Simulation summary

## Ti4RhGa3 in #123
r2SCAN results
electric field gradient Vzz at Rh: -8.30 ×10²¹ V/m²
rhodium electric field gradient (EFG) asymmetry parameter: 0.00

## La3Au3Al in #12
r2SCAN results
electric field gradient Vzz at Al: 1.82 ×10²¹ V/m²
aluminum electric field gradient (EFG) asymmetry parameter: 0.13
modulus of the aluminum nuclear quadrupole coupling e²Qq/h: 6.44 MHz
highest pure quadrupole resonance frequency of aluminum: 1.93 MHz

## Sc3PdC4 in Immm
r2SCAN results
electric field gradient Vzz at Pd: -1.32 ×10²¹ V/m²
palladium electric field gradient (EFG) asymmetry parameter: 0.95
modulus of the palladium nuclear quadrupole coupling e²Qq/h: 21.1 MHz
highest pure quadrupole resonance frequency of palladium: 5.63 MHz
electric field gradient Vzz at C: -1.42 ×10²¹ V/m²
carbon electric field gradient (EFG) asymmetry parameter: 0.12

## CrMn4Co3 in #123
r2SCAN results
electric field gradient Vzz at Cr: -1.11 ×10²¹ V/m²
chromium electric field gradient (EFG) asymmetry parameter: 0.00
modulus of the chromium nuclear quadrupole coupling e²Qq/h: 4.02 MHz
highest pure quadrupole resonance frequency of chromium: 2.01 MHz

## LaMg2Ni2 in #12
r2SCAN results
electric field gradient Vzz at La: -9.61 ×10²¹ V/m²
lanthanum electric field gradient (EFG) asymmetry parameter: 0.25
modulus of the lanthanum nuclear quadrupole coupling e²Qq/h: 47.9 MHz
highest pure quadrupole resonance frequency of lanthanum: 10.2 MHz
electric field gradient Vzz at Mg: -1.78 ×10²¹ V/m²
magnesium electric field gradient (EFG) asymmetry parameter: 0.16

## FeZnAl2 in P4/mmm
r2SCAN results
electric field gradient Vzz at Fe: 0.82 ×10²¹ V/m²
iron electric field gradient (EFG) asymmetry parameter: 0.00
electric field gradient Vzz at Zn: -3.32 ×10²¹ V/m²
zinc electric field gradient (EFG) asymmetry parameter: 0.00
modulus of the zinc nuclear quadrupole coupling e²Qq/h: 9.80 MHz
highest pure quadrupole resonance frequency of zinc: 2.94 MHz

## Ti4MnPd3 in #123
r2SCAN results
electric field gradient Vzz at Mn: 3.48 ×10²¹ V/m²
manganese electric field gradient (EFG) asymmetry parameter: 0.00
modulus of the manganese nuclear quadrupole coupling e²Qq/h: 27.7 MHz
highest pure quadrupole resonance frequency of manganese: 8.32 MHz

## LaAgAu4Ga2 in #166
r2SCAN results
electric field gradient Vzz at La: 0.76 ×10²¹ V/m²
lanthanum electric field gradient (EFG) asymmetry parameter: 0.00
modulus of the lanthanum nuclear quadrupole coupling e²Qq/h: 3.79 MHz
highest pure quadrupole resonance frequency of lanthanum: 0.811 MHz
electric field gradient Vzz at Ag: 2.57 ×10²¹ V/m²
silver electric field gradient (EFG) asymmetry parameter: 0.00

## eitelite Na2Mg(CO3)2
r2SCAN results
electric field gradient Vzz at Na: 0.28 ×10²¹ V/m²
sodium electric field gradient (EFG) asymmetry parameter: 0.00
modulus of the sodium nuclear quadrupole coupling e²Qq/h: 0.697 MHz
highest pure quadrupole resonance frequency of sodium: 0.348 MHz
electric field gradient Vzz at Mg: -0.038 ×10²¹ V/m²
magnesium electric field gradient (EFG) asymmetry parameter: 0.00

## Mn6Ga2N in #123
r2SCAN results
electric field gradient Vzz at Ga: 0.98 ×10²¹ V/m²
gallium electric field gradient (EFG) asymmetry parameter: 0.00
modulus of the gallium nuclear quadrupole coupling e²Qq/h: 4.03 MHz
highest pure quadrupole resonance frequency of gallium: 2.02 MHz
electric field gradient Vzz at N: -0.35 ×10²¹ V/m²
nitrogen electric field gradient (EFG) asymmetry parameter: 0.00

## MgPdSn3 in #12
r2SCAN results
electric field gradient Vzz at Mg: 2.02 ×10²¹ V/m²
magnesium electric field gradient (EFG) asymmetry parameter: 0.49
modulus of the magnesium nuclear quadrupole coupling e²Qq/h: 9.71 MHz
highest pure quadrupole resonance frequency of magnesium: 2.79 MHz
electric field gradient Vzz at Pd: 1.99 ×10²¹ V/m²
palladium electric field gradient (EFG) asymmetry parameter: 0.16

## AcPdSb in #194
r²SCAN+rVV10 results
electric field gradient Vzz at Ac: -2.20 ×10²¹ V/m²
actinium electric field gradient (EFG) asymmetry parameter: 0.00
electric field gradient Vzz at Pd: 15.5 ×10²¹ V/m²
palladium electric field gradient (EFG) asymmetry parameter: 0.00
modulus of the palladium nuclear quadrupole coupling e²Qq/h: 248 MHz
highest pure quadrupole resonance frequency of palladium: 74.3 MHz

## PuTeO5 in #57
r²SCAN+rVV10 results
electric field gradient Vzz at Te: -46.8 ×10²¹ V/m²
tellurium electric field gradient (EFG) asymmetry parameter: 0.26

## Pd12CuAu6 in #148
r2SCAN results
electric field gradient Vzz at Cu: 0.25 ×10²¹ V/m²
copper electric field gradient (EFG) asymmetry parameter: 0.00
modulus of the copper nuclear quadrupole coupling e²Qq/h: 1.32 MHz
highest pure quadrupole resonance frequency of copper: 0.661 MHz

## SrCaSn(PO4)2 in #11
r2SCAN results
electric field gradient Vzz at Sr: -4.66 ×10²¹ V/m²
strontium electric field gradient (EFG) asymmetry parameter: 0.53
modulus of the strontium nuclear quadrupole coupling e²Qq/h: 34.3 MHz
highest pure quadrupole resonance frequency of strontium: 5.59 MHz
electric field gradient Vzz at Ca: -2.17 ×10²¹ V/m²
calcium electric field gradient (EFG) asymmetry parameter: 0.84

## InWO4F in #12
r2SCAN results
electric field gradient Vzz at F: 7.58 ×10²¹ V/m²
fluorine electric field gradient (EFG) asymmetry parameter: 0.97